According to r2SCAN with spin–orbit coupling, p-type carriers in N₆Sr (space group Fddd, #70) (remark: The holes are so heavy that they may hop rather than move in bands, which the calculation assumes) has a maximum S²σ/τ at 300 K of 18 ×10¹⁰ W/(m K² s), a maximum S²σ/τ at 600 K of 24 ×10¹⁰ W/(m K² s) and a maximum S²σ/τ at 900 K of 28 ×10¹⁰ W/(m K² s).